First-principles data

[rev-vdW-DF2] Ta2MoCu6Al3 (Cmmm) (remark: doubtful: it includes the strain energy of another functional's geometry): excess enthalpy over a mechanical mixture of P4/mmm TaCu2Al and P4/mmm MoCu2Al = -21.72 meV per atom